Crystal & Space group & Method & Result & experiment \\
\hline
Zn$_3$BaLi$_4$F$_{12}$ & R32 & r2SCAN & energy above the convex hull 84 meV atom⁻¹; atomization energy per atom 4.16 eV/atom; D$_{calc}$ 3.80 g/cm3 & - \\
LaTiF6 & Immm & r²SCAN+U & energy above the convex hull 99 meV atom⁻¹; D$_{calc}$ 3.11 g/cm3 & - \\
C$_{15}$H$_{12}$N$_2$OS & P$\bar{1}$ & r²SCAN+rVV10 & energy above the convex hull 175 meV atom⁻¹; atomization energy per atom 5.22 eV/atom; D$_{calc}$ 1.49 g/cm3 & - \\
CuFe$_3$P$_4$O$_{16}$ & Pm & r²SCAN+U & energy above the convex hull 33 meV atom⁻¹; D$_{calc}$ 3.61 g/cm3 & - \\
kuksite (Pb$_3$Zn$_3$TeO$_{14}$P$_2$) & - & r2SCAN & energy above the convex hull 0.0 meV atom⁻¹; atomization energy per atom 4.51 eV/atom; D$_{calc}$ 6.44 g/cm3; E$_{form}$ (SOC) -1.785 eV/atom & density = 6.469 g/cm³ (trigonal, X-ray density, X-ray diffraction) \\
USI3 & Imma & r²SCAN+rVV10 & energy above the convex hull 92 meV atom⁻¹; atomization energy per atom 3.68 eV/atom; D$_{calc}$ 5.33 g/cm3; E$_{form}$ (SOC) -1.014 eV/atom & - \\
C$_{24}$H$_{24}$CoN$_6$O$_4$ & P$\bar{1}$ & r²SCAN+rVV10 & energy above the convex hull 187 meV atom⁻¹; atomization energy per atom 5.02 eV/atom; D$_{calc}$ 1.69 g/cm3 & - \\
ordered In$_{1.5}$Ga$_{0.5}$O$_3$ & Cmc2$_1$ & r2SCAN & energy above the convex hull 83 meV atom⁻¹; atomization energy per atom 4.54 eV/atom; D$_{calc}$ 6.99 g/cm3 & - \\
MoCu$_2$KCl$_8$ & P$\bar{1}$ & r²SCAN+U+rVV10 & energy above the convex hull 88 meV atom⁻¹; D$_{calc}$ 3.05 g/cm3 & - \\
ruthenium tetrabromide (RuBr$_4$) & P2/m & r²SCAN+rVV10 & energy above the convex hull 0.0 meV atom⁻¹; atomization energy per atom 2.89 eV/atom; D$_{calc}$ 5.15 g/cm3 & - \\
CeLiNa$_2$I$_6$ & R3 & r²SCAN+U & energy above the convex hull 24 meV atom⁻¹; D$_{calc}$ 4.09 g/cm3 & - \\
LaZnInSe3 & P21/m & r²SCAN+rVV10 & energy above the convex hull 95 meV atom⁻¹; atomization energy per atom 4.05 eV/atom; D$_{calc}$ 5.69 g/cm3 & - \\
Co$_2$CrTi$_3$P$_6$O$_{24}$ & R3 & r²SCAN+U & energy above the convex hull 11 meV atom⁻¹; D$_{calc}$ 3.37 g/cm3 & - \\
Ti$_3$CaSr$_2$O$_9$ & P4/mmm & r2SCAN & energy above the convex hull 23 meV atom⁻¹; atomization energy per atom 6.45 eV/atom; D$_{calc}$ 4.73 g/cm3 & - \\
VCuKBr$_5$ & C2/c & r²SCAN+U+rVV10 & energy above the convex hull 38 meV atom⁻¹; D$_{calc}$ 4.14 g/cm3 & - \\
cotunnite-type calcium hydride & Pnma & r2SCAN & energy above the convex hull 0.0 meV atom⁻¹; atomization energy per atom 2.92 eV/atom; D$_{calc}$ 1.98 g/cm3 & cohesive energy = 2.75 eV per atom, density = 1.9 g/cm³ (distorted PbCl2 type) \\
Co$_3$P$_4$O$_{16}$ & P2$_1$/c & r²SCAN+U & energy above the convex hull 179 meV atom⁻¹; D$_{calc}$ 3.21 g/cm3 & - \\
RuLiNa$_2$F$_6$ & P2$_1$/c & r2SCAN & energy above the convex hull 22 meV atom⁻¹; atomization energy per atom 4.14 eV/atom; D$_{calc}$ 3.92 g/cm3 & - \\
CaPd3O6 & Cmmm & r2SCAN & energy above the convex hull 0.0 meV atom⁻¹; atomization energy per atom 4.30 eV/atom; D$_{calc}$ 6.50 g/cm3 & - \\
YPoBr & Pmmn & r²SCAN+rVV10 & energy above the convex hull 28 meV atom⁻¹; atomization energy per atom 4.43 eV/atom; D$_{calc}$ 5.80 g/cm3; E$_{form}$ (SOC) -1.600 eV/atom & - \\
FeLiBr$_4$ & I$\bar{4}$ & r²SCAN+U+rVV10 & energy above the convex hull 32 meV atom⁻¹; D$_{calc}$ 3.58 g/cm3 & - \\
C$_{24}$H$_{32}$FeN$_8$O$_4$ & P$\bar{1}$ & r²SCAN+rVV10 & energy above the convex hull 206 meV atom⁻¹; atomization energy per atom 4.72 eV/atom; D$_{calc}$ 1.40 g/cm3 & - \\
IrPS & P2$_1$/c & r2SCAN & energy above the convex hull 41 meV atom⁻¹; atomization energy per atom 5.33 eV/atom; D$_{calc}$ 9.03 g/cm3; E$_{form}$ (SOC) -0.835 eV/atom & IrPS (pyrite type): density = 9.4 g/cm³ (298 K, X-ray density) \\
VNpKBr$_6$ & P$\bar{3}$1c & r²SCAN+U+rVV10 & energy above the convex hull 63 meV atom⁻¹; D$_{calc}$ 4.38 g/cm3; E$_{form}$ (SOC) -1.635 eV/atom & - \\
Bi$_2$Sr$_2$RbCs & P4mm & r²SCAN+rVV10 & energy above the convex hull 15 meV atom⁻¹; atomization energy per atom 2.65 eV/atom; D$_{calc}$ 4.67 g/cm3; E$_{form}$ (SOC) -0.865 eV/atom & - \\
ULa$_3$Rb$_3$Te$_8$ & R$\bar{3}$m & r²SCAN+rVV10 & energy above the convex hull 39 meV atom⁻¹; atomization energy per atom 4.31 eV/atom; D$_{calc}$ 5.04 g/cm3; E$_{form}$ (SOC) -1.562 eV/atom & - \\
IrK$_2$Br$_2$F$_4$ & C2/m & r2SCAN & energy above the convex hull 21 meV atom⁻¹; atomization energy per atom 3.63 eV/atom; D$_{calc}$ 4.19 g/cm3; E$_{form}$ (SOC) -1.979 eV/atom & - \\
LaAu$_3$(CN)$_6$·3H$_2$O & P6$_3$/mcm & r²SCAN+rVV10 & energy above the convex hull 268 meV atom⁻¹; atomization energy per atom 4.95 eV/atom; D$_{calc}$ 4.57 g/cm3; E$_{form}$ (SOC) -0.417 eV/atom & - \\
C$_{10}$H$_{10}$N$_4$O$_3$ & C2 & r²SCAN+rVV10 & energy above the convex hull 257 meV atom⁻¹; atomization energy per atom 4.96 eV/atom; D$_{calc}$ 1.61 g/cm3 & - \\
NiGa2Se4 & P1 & r2SCAN & energy above the convex hull 49 meV atom⁻¹; atomization energy per atom 3.49 eV/atom; D$_{calc}$ 5.13 g/cm3 & - \\
CdK$_3$H$_5$ & I4/mcm & r2SCAN & energy above the convex hull 0.0 meV atom⁻¹; atomization energy per atom 1.95 eV/atom; D$_{calc}$ 2.32 g/cm3 & - \\
zirconium germanate (ZrGeO$_4$) & I4$_1$/amd & r2SCAN & energy above the convex hull 20 meV atom⁻¹; atomization energy per atom 6.27 eV/atom; D$_{calc}$ 5.35 g/cm3 & - \\